Cu2InGeTe4 (#121) was studied in r2SCAN+rVV10, where its unscreened plasma frequency equals 2.03 eV, its √⟨v_F²⟩ equals 3.06 ×10⁵ m/s, its interconnect figure of merit ρλ equals 38.7 ×10⁻¹⁶ Ω m², its minimum plasma energy ħω_p equals 1.39 eV, its largest principal value of ωp equals 2.28 eV and its ρλ product along the best axis equals 31.8 ×10⁻¹⁶ Ω m².
AgRh2Se4 (#227) was studied in r²SCAN, where its unscreened plasma frequency equals 1.96 eV, its √⟨v_F²⟩ equals 1.98 ×10⁵ m/s and its interconnect figure of merit ρλ equals 27.2 ×10⁻¹⁶ Ω m².
Within r²SCAN, Mg2Ir2Al (#71) is found to have an unscreened plasma frequency of 4.41 eV, a √⟨v_F²⟩ of 6.14 ×10⁵ m/s, an interconnect figure of merit ρλ of 16.7 ×10⁻¹⁶ Ω m², a minimum plasma energy ħω_p of 3.51 eV, a largest principal value of ωp of 5.45 eV and a ρλ product along the best axis of 13.1 ×10⁻¹⁶ Ω m².
Y2Cu2Ag (#65) was studied in r²SCAN, where its unscreened plasma frequency equals 4.46 eV, its √⟨v_F²⟩ equals 4.77 ×10⁵ m/s, its interconnect figure of merit ρλ equals 12.5 ×10⁻¹⁶ Ω m², its minimum plasma energy ħω_p equals 3.91 eV, its largest principal value of ωp equals 5.06 eV and its ρλ product along the best axis equals 9.99 ×10⁻¹⁶ Ω m².
Within r2SCAN+rVV10, BaAu2Sb2 (P21/m) is found to have an unscreened plasma frequency of 3.90 eV, a √⟨v_F²⟩ of 6.68 ×10⁵ m/s, an interconnect figure of merit ρλ of 23.6 ×10⁻¹⁶ Ω m², a minimum plasma energy ħω_p of 2.38 eV, a largest principal value of ωp of 4.53 eV and a ρλ product along the best axis of 18.0 ×10⁻¹⁶ Ω m².
Within r²SCAN, Y2MnFe2 (#59) is found to have an unscreened plasma frequency of 1.69 eV, a √⟨v_F²⟩ of 1.75 ×10⁵ m/s, an interconnect figure of merit ρλ of 35.7 ×10⁻¹⁶ Ω m², a minimum plasma energy ħω_p of 1.22 eV, a largest principal value of ωp of 2.34 eV and a ρλ product along the best axis of 22.6 ×10⁻¹⁶ Ω m².
Within r²SCAN, Ca3PdAl3Si2 (P-62m) is found to have an unscreened plasma frequency of 3.37 eV, a √⟨v_F²⟩ of 4.88 ×10⁵ m/s, an interconnect figure of merit ρλ of 24.1 ×10⁻¹⁶ Ω m², a minimum plasma energy ħω_p of 2.82 eV, a largest principal value of ωp of 3.61 eV and a ρλ product along the best axis of 22.3 ×10⁻¹⁶ Ω m².
Within r²SCAN, SrY5Mg6 (#71) is found to have an unscreened plasma frequency of 2.99 eV, a √⟨v_F²⟩ of 3.44 ×10⁵ m/s, an interconnect figure of merit ρλ of 20.3 ×10⁻¹⁶ Ω m², a minimum plasma energy ħω_p of 2.85 eV, a largest principal value of ωp of 3.15 eV and a ρλ product along the best axis of 18.5 ×10⁻¹⁶ Ω m².
Within r²SCAN, Pd6PtAg5 (#71) is found to have an unscreened plasma frequency of 4.18 eV, a √⟨v_F²⟩ of 3.95 ×10⁵ m/s, an interconnect figure of merit ρλ of 13.4 ×10⁻¹⁶ Ω m², a minimum plasma energy ħω_p of 3.76 eV, a largest principal value of ωp of 4.53 eV and a ρλ product along the best axis of 11.4 ×10⁻¹⁶ Ω m².
Hf2Al3Ge3 (P-4m2) was studied in r²SCAN, where its unscreened plasma frequency equals 4.66 eV, its √⟨v_F²⟩ equals 5.87 ×10⁵ m/s, its interconnect figure of merit ρλ equals 14.5 ×10⁻¹⁶ Ω m², its minimum plasma energy ħω_p equals 4.48 eV, its largest principal value of ωp equals 4.75 eV and its ρλ product along the best axis equals 13.9 ×10⁻¹⁶ Ω m².
Within r²SCAN, MgZrTi (#63) is found to have an unscreened plasma frequency of 2.55 eV, a √⟨v_F²⟩ of 2.81 ×10⁵ m/s, an interconnect figure of merit ρλ of 24.7 ×10⁻¹⁶ Ω m², a minimum plasma energy ħω_p of 1.76 eV, a largest principal value of ωp of 3.00 eV and a ρλ product along the best axis of 16.7 ×10⁻¹⁶ Ω m².
Within r²SCAN, MnAg3Au4 (I4/mmm) is found to have an unscreened plasma frequency of 7.48 eV, a √⟨v_F²⟩ of 11.5 ×10⁵ m/s, an interconnect figure of merit ρλ of 10.7 ×10⁻¹⁶ Ω m², a minimum plasma energy ħω_p of 6.75 eV, a largest principal value of ωp of 7.82 eV and a ρλ product along the best axis of 9.76 ×10⁻¹⁶ Ω m².
MnNiPtZn (#119) was studied in r²SCAN, where its unscreened plasma frequency equals 3.37 eV, its √⟨v_F²⟩ equals 5.54 ×10⁵ m/s, its interconnect figure of merit ρλ equals 25.3 ×10⁻¹⁶ Ω m², its minimum plasma energy ħω_p equals 3.18 eV, its largest principal value of ωp equals 3.72 eV and its ρλ product along the best axis equals 21.1 ×10⁻¹⁶ Ω m².
VFe4Au (#216) was studied in r²SCAN, where its unscreened plasma frequency equals 4.05 eV, its √⟨v_F²⟩ equals 3.44 ×10⁵ m/s, its interconnect figure of merit ρλ equals 12.5 ×10⁻¹⁶ Ω m² and its spin polarization P of the electric current equals 24 %.
Within r²SCAN, MgRhIrO6 (#163) is found to have an unscreened plasma frequency of 2.01 eV, a √⟨v_F²⟩ of 1.77 ×10⁵ m/s, an interconnect figure of merit ρλ of 22.7 ×10⁻¹⁶ Ω m², a minimum plasma energy ħω_p of 2.00 eV, a largest principal value of ωp of 2.04 eV and a ρλ product along the best axis of 22.5 ×10⁻¹⁶ Ω m².
Within r²SCAN, Ta6W5Al (#71) is found to have an unscreened plasma frequency of 4.43 eV, a √⟨v_F²⟩ of 4.50 ×10⁵ m/s, an interconnect figure of merit ρλ of 12.0 ×10⁻¹⁶ Ω m², a minimum plasma energy ħω_p of 4.04 eV, a largest principal value of ωp of 4.75 eV and a ρλ product along the best axis of 10.2 ×10⁻¹⁶ Ω m².
Ti2VGa (P42/mmc) was studied in r²SCAN, where its unscreened plasma frequency equals 2.74 eV, its √⟨v_F²⟩ equals 2.04 ×10⁵ m/s, its interconnect figure of merit ρλ equals 15.0 ×10⁻¹⁶ Ω m², its minimum plasma energy ħω_p equals 1.73 eV, its largest principal value of ωp equals 3.13 eV and its ρλ product along the best axis equals 11.8 ×10⁻¹⁶ Ω m².
SrY2CrN4 (#63) was studied in r²SCAN, where its unscreened plasma frequency equals 1.17 eV, its √⟨v_F²⟩ equals 2.02 ×10⁵ m/s, its interconnect figure of merit ρλ equals 77.9 ×10⁻¹⁶ Ω m², its minimum plasma energy ħω_p equals 0.38 eV, its largest principal value of ωp equals 1.45 eV and its ρλ product along the best axis equals 52.1 ×10⁻¹⁶ Ω m².
ZrWRh6 (#123) was studied in r²SCAN, where its unscreened plasma frequency equals 5.49 eV, its √⟨v_F²⟩ equals 5.79 ×10⁵ m/s, its interconnect figure of merit ρλ equals 9.99 ×10⁻¹⁶ Ω m², its minimum plasma energy ħω_p equals 5.40 eV, its largest principal value of ωp equals 5.65 eV and its ρλ product along the best axis equals 9.82 ×10⁻¹⁶ Ω m².
Within r²SCAN, Sr3Ni3Ga8 (#71) is found to have an unscreened plasma frequency of 3.32 eV, a √⟨v_F²⟩ of 5.43 ×10⁵ m/s, an interconnect figure of merit ρλ of 25.6 ×10⁻¹⁶ Ω m², a minimum plasma energy ħω_p of 2.98 eV, a largest principal value of ωp of 3.81 eV and a ρλ product along the best axis of 18.1 ×10⁻¹⁶ Ω m².
Within r²SCAN, MnCoIr2 (#119) is found to have an unscreened plasma frequency of 3.34 eV, a √⟨v_F²⟩ of 2.38 ×10⁵ m/s, an interconnect figure of merit ρλ of 11.8 ×10⁻¹⁶ Ω m², a minimum plasma energy ħω_p of 2.48 eV, a largest principal value of ωp of 3.70 eV and a ρλ product along the best axis of 10.0 ×10⁻¹⁶ Ω m².
Ca7Bi3O2 (#65) was studied in r2SCAN+rVV10, where its unscreened plasma frequency equals 2.12 eV, its √⟨v_F²⟩ equals 3.61 ×10⁵ m/s, its interconnect figure of merit ρλ equals 41.3 ×10⁻¹⁶ Ω m², its minimum plasma energy ħω_p equals 0.78 eV, its largest principal value of ωp equals 2.71 eV and its ρλ product along the best axis equals 25.4 ×10⁻¹⁶ Ω m².
Within r²SCAN, Sc8Te (P-62m) is found to have an unscreened plasma frequency of 2.38 eV, a √⟨v_F²⟩ of 2.30 ×10⁵ m/s, an interconnect figure of merit ρλ of 21.3 ×10⁻¹⁶ Ω m², a minimum plasma energy ħω_p of 1.21 eV, a largest principal value of ωp of 3.74 eV and a ρλ product along the best axis of 9.22 ×10⁻¹⁶ Ω m².
La8RuIn2 (#12) was studied in r²SCAN, where its unscreened plasma frequency equals 2.22 eV, its √⟨v_F²⟩ equals 2.61 ×10⁵ m/s, its interconnect figure of merit ρλ equals 27.9 ×10⁻¹⁶ Ω m², its minimum plasma energy ħω_p equals 1.93 eV, its largest principal value of ωp equals 2.58 eV and its ρλ product along the best axis equals 22.0 ×10⁻¹⁶ Ω m².
Within r²SCAN, La2MnN3 (#1) is found to have an unscreened plasma frequency of 0.94 eV, a √⟨v_F²⟩ of 2.04 ×10⁵ m/s, an interconnect figure of merit ρλ of 127 ×10⁻¹⁶ Ω m², a minimum plasma energy ħω_p of 0.17 eV, a largest principal value of ωp of 1.55 eV and a ρλ product along the best axis of 50.9 ×10⁻¹⁶ Ω m².
CaLaPd5As2 (#123) was studied in r²SCAN, where its unscreened plasma frequency equals 3.49 eV, its √⟨v_F²⟩ equals 6.29 ×10⁵ m/s, its interconnect figure of merit ρλ equals 26.5 ×10⁻¹⁶ Ω m², its minimum plasma energy ħω_p equals 2.71 eV, its largest principal value of ωp equals 3.83 eV and its ρλ product along the best axis equals 22.5 ×10⁻¹⁶ Ω m².
Ti8Au2C3N3 (#164) was studied in r²SCAN, where its unscreened plasma frequency equals 2.23 eV, its √⟨v_F²⟩ equals 3.28 ×10⁵ m/s, its interconnect figure of merit ρλ equals 34.3 ×10⁻¹⁶ Ω m², its minimum plasma energy ħω_p equals 1.41 eV, its largest principal value of ωp equals 2.54 eV and its ρλ product along the best axis equals 26.7 ×10⁻¹⁶ Ω m².
YHf4Rh5 (P4/mmm) was studied in r²SCAN, where its unscreened plasma frequency equals 4.51 eV, its √⟨v_F²⟩ equals 4.64 ×10⁵ m/s, its interconnect figure of merit ρλ equals 12.0 ×10⁻¹⁶ Ω m², its minimum plasma energy ħω_p equals 1.81 eV, its largest principal value of ωp equals 5.37 eV and its ρλ product along the best axis equals 8.55 ×10⁻¹⁶ Ω m².
Zr13S24 (P-1) was studied in r²SCAN, where its unscreened plasma frequency equals 1.30 eV, its √⟨v_F²⟩ equals 2.08 ×10⁵ m/s, its interconnect figure of merit ρλ equals 65.3 ×10⁻¹⁶ Ω m², its minimum plasma energy ħω_p equals 0.58 eV, its largest principal value of ωp equals 1.58 eV and its ρλ product along the best axis equals 44.7 ×10⁻¹⁶ Ω m².
CsCeFeSe3 (#63) was studied in r2SCAN+rVV10, where its unscreened plasma frequency equals 0.37 eV, its √⟨v_F²⟩ equals 1.09 ×10⁵ m/s, its interconnect figure of merit ρλ equals 499 ×10⁻¹⁶ Ω m², its minimum plasma energy ħω_p equals 0.02 eV, its largest principal value of ωp equals 0.54 eV and its ρλ product along the best axis equals 302 ×10⁻¹⁶ Ω m².
Within r²SCAN, RhPdGa (#107) is found to have an unscreened plasma frequency of 5.90 eV, a √⟨v_F²⟩ of 6.11 ×10⁵ m/s, an interconnect figure of merit ρλ of 8.88 ×10⁻¹⁶ Ω m², a minimum plasma energy ħω_p of 5.55 eV, a largest principal value of ωp of 6.06 eV and a ρλ product along the best axis of 8.35 ×10⁻¹⁶ Ω m².
Heusler Co2HfSn was studied in r²SCAN, where its unscreened plasma frequency equals 3.28 eV, its √⟨v_F²⟩ equals 5.96 ×10⁵ m/s, its interconnect figure of merit ρλ equals 27.8 ×10⁻¹⁶ Ω m² and its spin polarization P of the electric current equals 100 %.